First-principles data

formula, space group, method, result
C6H9O9P3, P-1, r2SCAN+rVV10, mh at 11° to [100] 2.9 m_e; mh* along [111] 14 m_e
Rb2Te3, "Immm, No. 71", r2SCAN+rVV10, hole effective mass along the b axis 0.89 m_e; hole mass along the a-axis 0.96 m_e; hole effective mass along the c axis 11 m_e